Simulation summary

| Crystal | Space group | Case | Functional | Remark | Result |
|---|---|---|---|---|---|
| MgAg₆F₁₂ | R3̄ | - | r2SCAN | without LO-TO splitting | maximum zone-center phonon frequency (no LO-TO splitting) 466 cm^-1 |
| strontium gallate | P2₁/c | - | r2SCAN | - | avg. Bader charge (Sr) 1.66 e; avg. Bader charge (Ga) 1.91 e; avg. Bader charge (O) -1.37 e |
| CuCoFe₂N | P4/mmm | - | r2SCAN | - | magnetisation μ_0M 1.52 T; spin polarization P at the Fermi energy -79 % |
| Be₂ZnTe₃ | Cc | - | HSE06 | - | theoretical E_g (direct) 3.14 eV |
| K₂Zn(H₂P₂O₇)₂·2H₂O | P1̄ | Cl_O, most favourable growth environment for this defect, position 2i, (x, y, z) = (0.05, 0.21, 0.77) | r2SCAN with HSE06 band edges | - | E_form at the VBM (q = +1) -2.06 eV; E_form at the VBM (q = -1) 6.21 eV |
| ZnNiCoTi | I4̄m2 | (100)-oriented surface, 3.8 Å slab | r2SCAN+rVV10 | - | specific surface energy 2.50 J m⁻² |
| polar orthorhombic hafnium oxide | Pca2₁ | F_O–Sr_Hf pair | HSE06 | - | transition level ε(-/3-) measured from the VBM 5.75 eV; transition level ε(-/3-) measured down from the CBM 0.33 eV |
| Cr₂AlC(0001) (P6₃/mmc) deposited on ZnS(111)A (F4̄3m) | - | - | r2SCAN+rVV10 | - | shortest interatomic distance across the interface 2.35 Å; interface dipole potential step ΔV 1.35 eV |
| CaSrBa₂Te₄ | P2/m | - | HSE06 | - | theoretical VBM–CBM gap 2.26 eV |
| Co7Rh | P-6m2 | - | r2SCAN | - | site-projected magnetic moment of Rh 0.76 Bohr magnetons |
| RhAgS₂ | R3m | - | r2SCAN | - | K_0 98 GPa |
| CoHf₆Sb₂ | P6̄2m | - | r2SCAN | - | volume-specific absorption cross-section σ_abs/V of a small sphere in H₂O (400–700 nm) 14 μm²/μm³; volume-specific absorption cross-section σ_abs/V of a small sphere in H₂O (700–1350 nm) 4.5 μm²/μm³ |
| InLa₂Ca | P4/mmm | - | r2SCAN | - | average Bader volume of Ca 17.3 Å3; average Bader volume of La 33.4 Å3; average Bader volume of In 48.0 Å3 |
| YNiSb0.743Bi0.257 | F-43m | random alloy | HSE06 | - | theoretical SOC-corrected band gap 0.36 eV; theoretical band gap bowing parameter 0.01 eV |
| Re₂P | Pnma | - | r2SCAN | - | volume-specific absorption cross-section σ_abs/V of a small sphere in H₂O (400–700 nm) 7.1 μm²/μm³; volume-specific absorption cross-section σ_abs/V of a small sphere in H₂O (700–1350 nm) 3.7 μm²/μm³ |
| Rh₂Si | Pnma | - | r2SCAN | - | electron-phonon resistivity at 300 K 53.0 μΩ·cm |